Crystal & Symmetry & Functional & Result \\
\hline
27R-carborundum & R3m & r2SCAN & cell volume (hexagonal axes, 54 atoms) 557.8 Å³ \\
L10 TiRh & - & revPBE+D3 & cell volume (2 atoms) 28.32 Å³ \\